At the r²SCAN with HSE06 band edges level, Sb on Si's site in orthorhombic BaSi2 (space group Pnma) (site 4c at 0.41 0.25 0.59, in the growth that favours it most) shows an energy of formation for net charge +1 with the electron chemical potential at the VBM of 0.34 eV.

According to r²SCAN with HSE06 band edges, S at the O position in Na2O2Pd (space group Immm, orthorhombic) (in the growth that favours it most) has a midgap formation energy of 3.05 eV.

At the the Boltzmann equation for a metal (on r²SCAN's electron-phonon coupling, with PBEsol's spin-orbit correction) level, AsPo2SiZr2 (space group P-4m2, tetragonal) shows an electronic mean free path ℓ at room temperature from r²SCAN, with any spin–orbit coupling correction included of 12.3 nm, a ρ_ph(300 K) from r2SCAN with any SOC correction of 23.40 μΩ-cm, a r2SCAN resistivity of a square wire of width 8 nm at room temperature, including any spin-orbit correction of 30.0 μΩ-cm, a Drude relaxation time at room temperature (r2SCAN, with any spin-orbit correction) of 17.2 fs, a ratio of the resistivity along the least conductive direction to that along the most conductive of 40.15 and an electron-phonon resistivity at room temperature along the direction of highest conductivity of 15.79 μΩ-cm.

At the r2SCAN level, a (0 0 1)-oriented surface of Au3Sc (space group Pmmn, orthorhombic) (top layer 2 Au, then ScAu) shows an out-of-plane displacement of outer gold atoms (positive away from the slab centre) of -0.10 Å.

According to HSE12s, Cd2Sc (space group P6/mmm, hexagonal) has a frequency of the lowest Γ-point optical mode (negative values denote imaginary frequencies) of 59.88 1/cm.

At the r²SCAN+rVV10 level, LaCd (111) [Pm-3m]/CuS (0001) [P63/mmc] shows a work of interfacial separation of 2.81 J m-2, a shortest nearest-neighbor distance across the interface of 2.41 Å and a work function of LaCd minus that of CuS of -0.26 eV.

According to r²SCAN with HSE06 band edges, a Sc-on-Na antisite in elpasolite Cs2F6NaSc (space group Fm-3m, cubic) (in the growth that favours it most) has an energy of formation for net charge +2 with the electron chemical potential at the VBM of -13.17 eV, an energy of formation for net charge +1 with the electron chemical potential at the VBM of -6.12 eV, an energy of formation for net charge 0 with the electron chemical potential at the VBM of 2.10 eV, an energy of formation for net charge -1 with the electron chemical potential at the VBM of 10.76 eV and an energy of formation for net charge -2 with the electron chemical potential at the VBM of 20.50 eV.

At the r2SCAN level, Pd3AgZn (space group C2/m) shows an EFG tensor eigenvalue V_zz for Ag of -1.39 ×10²¹ V/m², a η_Q(Ag) of 0.10, an EFG tensor eigenvalue V_zz for Zn of -1.21 ×10²¹ V/m², a η_Q(Zn) of 0.14, a magnitude of C_Q(Zn) of 3.56 MHz and a highest zero-field quadrupole resonance frequency of the Zn nuclei of 1.06 MHz.

According to r²SCAN+rVV10 with HSE06 band edges, H in an interstitial position in AsGeS (space group Pnna, orthorhombic) (in the growth that favours it most) has an energy of formation for net charge +1 with the electron chemical potential at the VBM of 0.13 eV, an energy of formation for net charge 0 with the electron chemical potential at the VBM of 2.53 eV and an energy of formation for net charge -1 with the electron chemical potential at the VBM of 3.65 eV.

At the r²SCAN+U shifted to the HSE06 gap level, (VO)3(AsO4)2·2H2O (space group P-1, triclinic) shows a long-wavelength limit of the optical refractive index n_∞ of 1.95, a high-frequency dielectric constant ε_∞ of 3.82, a refractive index at 589 nm of 2.02, a Δn(λ → ∞) of 0.230, an optical anisotropy Δn (589 nm) of 0.282 and a V_d of 16.

At the r2SCAN level, GePt2Rh (space group Fmmm, orthorhombic) shows a density of states at the Fermi energy of 0.86 per eV per atom.

According to r2SCAN, AgSc5 (space group Cm, monoclinic) has a shortest Sc–Ag bond length of 2.75 Å and a Sc–Sc nearest-neighbor distance of 3.14 Å.